Computed values

According to r2SCAN, Sc<sub>2</sub>CuAsS<sub>2</sub> (No. 119) has a unit cell volume of 277.7 Å³ and a number of atoms in the cell of 12.
According to r2SCAN+U, PdCu<sub>3</sub>O<sub>4</sub> (No. 65) has a unit cell volume (Z = 2) of 179.7 Å³.
At the LDA level, ScK<sub>2</sub>H<sub>5</sub> (No. 123) shows a unit cell volume (8 atoms) of 142.4 Å³.
At the r2SCAN level, Cd<sub>2</sub>NF (No. 141) shows a unit cell volume (16 atoms) of 233.3 Å³.
At the MS-B86bl level, TaKN<sub>2</sub> (No. 122) shows a unit cell volume (Z = 4) of 305.5 Å³.
At the vdW-DF3-opt1 level, LaCaNaF<sub>6</sub> (No. 143) shows a unit cell volume (9 atoms) of 118.0 Å³ and a volume per atom of 13.11 Å³.
According to WC, CuAu<sub>4</sub> (No. 139) has a unit cell volume (10 atoms) of 159.9 Å³ and a volume per atom of 15.99 Å³.
According to HSE06, AgCu<sub>5</sub>Ti<sub>4</sub> (No. 65) has a unit cell volume of 291.1 Å³ and a number of formula units Z of 2.
At the HSE06 level, Ag2AlGaTe4 (Pc) shows a unit cell volume (16 atoms) of 493.3 Å³.
At the r2SCAN+rVV10 level, C<sub>10</sub>H<sub>4</sub>Br<sub>2</sub>O<sub>3</sub> (No. 14) shows a unit cell volume (76 atoms) of 918.8 Å³ and a volume per atom of 12.09 Å³.
According to PBEsol, copper thiochromite (No. 227) has a unit cell volume of 914.9 Å³, a number of formula units Z of 8 and a volume per atom of 16.34 Å³.
At the AM05 level, Ga<sub>6</sub>Ba<sub>4</sub>O<sub>12</sub>S (No. 217) shows a unit cell volume (46 atoms) of 927.9 Å³.
According to PBEsol, MoHfC<sub>2</sub> (No. 115) has a unit cell volume (Z = 1) of 55.57 Å³ and a volume per atom of 13.89 Å³.
According to HSE06, GaFeMn<sub>3</sub>S<sub>6</sub> (No. 173) has a unit cell volume of 507.1 Å³ and a number of atoms in the cell of 22.
At the r2SCAN+rVV10 level, BaZnP2 (P21/m) shows a unit cell volume of 182.6 Å³ and a number of formula units Z of 2.
At the PET-OMat-S (machine-learned potential) level, Cu3Au-type SnNi<sub>3</sub> shows a unit cell volume (Z = 1) of 51.61 Å³.